According to HSE06, Li4BeP2 (#160) has a calculated least direct gap of 2.79 eV and a density of 1.82 g/cm³. According to HSE06, RaTiF6 (#225) has a calculated least direct gap of 7.31 eV, a density of 3.43 g/cm³ and an energy above competing phases of 30 meV/atom. According to HSEsol, InSn2Br5 (#140) has a calculated least direct gap of 2.89 eV, a calculated band gap with spin-orbit coupling of 2.70 eV, a density of 5.19 g/cm³ and an energy above competing phases of 6 meV/atom. At the r2SCAN level, RbBrO3 (R3m) shows a calculated least direct gap of 4.39 eV.